According to r2SCAN meta-GGA, Sc8CAs3Te4 (space group R-3m) has a shear modulus of 55.9 GPa, a Young's modulus of 137 GPa, a Poisson ratio of 0.23, a density of 5.26 g/cm³, a hydrostatic bulk modulus of 83.9 GPa and a universal anisotropy index of 0.18.
According to HSE06 with spin–orbit coupling, holes in MgCdTeSe (space group R3m) has a Seebeck coefficient at 600 K (doping 1e+18 per cm³) of 524 μV/K, a Seebeck coefficient at 600 K (doping 1e+19 per cm³) of 327 μV/K, a Seebeck coefficient at 600 K (doping 1e+20 per cm³) of 144 μV/K and a Seebeck coefficient at 600 K (doping 1e+21 per cm³) of 41 μV/K.
According to r2SCAN meta-GGA, a (21-30) slab of Eu3Ge5 (space group P-62m, No. 189) has a surface energy of 0.8 J/m2.
According to HSE06 hybrid DFT, AuCo3O6 (space group P2/m, No. 10) has a volume of 12 Å³/atom.
At the r2SCAN+rVV10 level, C18H15Cl2NO3 (space group P-1, No. 2) shows an energy above hull of 297 meV/atom, a cohesive energy of 5.00 eV/atom and a density of 1.49 g/cm³.
At the r2SCAN+rVV10 with HSE06 band edges level, a V_Te center in Rb2ScTbTe4 (space group P2/m, No. 10) (2n position, fractional coordinates 0.28, 0.5, 0.31, growth limit with the lowest E_form for this defect) (remark: further charges may be stable) shows a formation energy with Fermi level at valence band top (charge +2) of -1.03 eV and a formation energy with Fermi level at valence band top (charge +1) of -0.02 eV.
At the r2SCAN meta-GGA level, FeNZr3 (space group Cmcm, No. 63) shows a states at the Fermi level of 0.68 per eV per atom.
According to r2SCAN+rVV10, PdP2S6 (space group C2) has a gap slope with pressure of -30.8 meV/GPa, a calculated gap slope with log volume of 0.76 eV, a calculated least direct gap slope with log volume of 0.31 eV and a hydrostatic bulk modulus of 24.8 GPa.
According to r2SCAN+U, FeIrO4 (space group I4_1md, No. 109) has a net magnetic moment of 0.0 μB/atom.
At the r2SCAN meta-GGA level, Pb3Y2Sn3S12 (space group Pmc21) shows a mean Bader basin volume (Pb) of 23.3 Å³, a mean Bader basin volume (Y) of 14.6 Å³, a mean Bader basin volume (Sn) of 15.3 Å³ and a mean Bader basin volume (S) of 26.6 Å³.
According to r2SCAN meta-GGA, RuTi2Zr (space group P4/mmm, No. 123) has a reflectance (450 nm) of 58 %, a reflectance (550 nm) of 54 %, a reflectance (633 nm) of 59 % and a reflectance (650 nm) of 59 %.
At the r2SCAN+U level, Bi3LaNi4O12 (space group P1, No. 1) shows an electron mass (at 13° from [011]) of 3.9 m_e, an electron mass (at 7° from [01−1]) of 5.5 m_e and an electron mass (at 7° from the normal to the bc plane) of 14 m_e.
At the HSE12s level, the (010) surface of Ti3Ir2CuGaAl2 (space group Amm2) (6.2 Å film) shows a density of states within about 0.2 eV of the Fermi level of 0.579 states/eV per atom.
According to r2SCAN meta-GGA, a (151) slab of F6Hg2Xe (space group Cmce, No. 64) (remark: perhaps lowered by a distortion) has a surface energy of 0.2 J/m2.
At the HSE06 hybrid DFT level, a (331) slab of AgLi2Sb (space group F-43m, No. 216) (outermost layer a half-occupied layer of Li, subsurface Ag, from the bulk band edges) shows a surface electron affinity of 2.7 eV.
According to r2SCAN+rVV10, amorphous Zr73Hf27 oxynitride with 49% N (remark: a learned potential made the glass; this method failed its lab check; its conductivities tend to be low) has a Allen-Feldman thermal conductivity (600 K) of 1.06 W/(m K).
According to r2SCAN meta-GGA, MoCr4Al (space group F-43m) has an interband ε2 (0.5 eV) of 32, an interband ε2 (0.75 eV) of 20, an interband ε2 (1 eV) of 25, an interband ε2 (1.25 eV) of 40, an interband ε2 (1.5 eV) of 61 and an interband ε2 (2 eV) of 35.
At the r2SCAN+rVV10 with HSE06 band edges level, interstitial H in Al2SiTe (space group I-42d) (in the growth that favours it most) shows a formation energy with Fermi level at valence band top (charge +1) of 0.63 eV and a formation energy with Fermi level at valence band top (charge -1) of 2.17 eV.
At the HSE06 hybrid DFT level, a Cu_i center in amorphous O-Zr (33.3 at.% Zr, balance O) (remark: this method failed its lab check; a learned potential made the glass) shows a standard deviation over sites of the transition level above valence band (+3/+2) of 0.30 eV, a standard deviation over sites of the transition level above valence band (+2/+1) of 0.34 eV, a standard deviation over sites of the transition level above valence band (+1/0) of 0.27 eV, a standard deviation over sites of the transition level above valence band (0/-1) of 0.28 eV and a standard deviation over sites of the transition level above valence band (+1/-1) of 0.26 eV.
According to DD-RSH-CAM, a Pb_Hf center in monoclinic HfO2 (space group P2_1/c, No. 14) has a transition level above valence band (0/-2) of 3.75 eV and a transition level below conduction band (0/-2) of 3.12 eV.
According to r2SCAN meta-GGA, CuGa4Rh5 (space group P4/mmm, No. 123) has a resistivity times mean free path along worst axis of 24.8 ×10⁻¹⁶ Ω m².
At the r2SCAN+rVV10 level, In4Se2S3 (space group C2/m) shows a formation energy of -0.7 eV/atom.
According to r2SCAN meta-GGA, TbNiSb2 (space group P4/nmm) has a reflectance (450 nm) of 53 %, a reflectance (550 nm) of 41 %, a reflectance (633 nm) of 49 % and a reflectance (650 nm) of 51 %.
At the GGA-PBEsol level, BaFMgN (space group P4/nmm, No. 129) shows an elastic constant C33 of 123.6 GPa, an elastic constant C44 of 5.85 GPa and a Poisson's ratio (Hill average) of 0.346.
According to r2SCAN meta-GGA, Nd3O7Re (space group Cmcm, No. 63) (remark: has imaginary modes; without LO-TO splitting) has a highest zone-center phonon frequency of 771 cm-1.
According to HSE06 hybrid DFT, Sn_C–Sn_C in C (space group Fd-3m, No. 227) (remark: Sn_C–Sn_C(-2) may not be converged) has a binding energy (positive if they attract) (Fermi level at the conduction band's bottom) of -3.04 eV.
According to r2SCAN+rVV10, Ba2SiTe4 (space group P21/m) has a calculated least direct gap with spin-orbit coupling of 1.29 eV.
According to r2SCAN meta-GGA, Ir5Nb4Zr (space group P4/mmm, No. 123) has a mean Bader basin volume (Zr) of 12.6 Å³, a mean Bader basin volume (Nb) of 12.7 Å³ and a mean Bader basin volume (Ir) of 19.7 Å³.
According to MS-B86bl, GaO4Sb (space group F-43m, No. 216) (remark: doubtful) has a hole mass (harmonic mean over directions) of 2.661 m_e.
According to r2SCAN-L, a neutral Nb vacancy in SrNb6Sn6 (space group P6/mmm) (26-atom cell) has a density of states within about 0.4 eV of the Fermi level of 0.704 states/eV per atom.
At the r2SCAN+U level, 3R-AgCrO2 shows an energy above hull of 0.0 meV/atom and a density of 6.63 g/cm³. In experiments on AgCrO2 (R-3m), the density is 6850 kg/m³, or 6.85 g/cm³.
According to r2SCAN meta-GGA, Li4Al3Ge3O12I (space group P-43n) has a bulk over shear modulus of 1.89, a longitudinal sound speed of 5.50 km/s, a transverse sound speed of 3.06 km/s, a mean sound speed of 3.41 km/s, a Debye temperature of 417 K and a minimum lattice thermal conductivity of 1.1 W/(m K).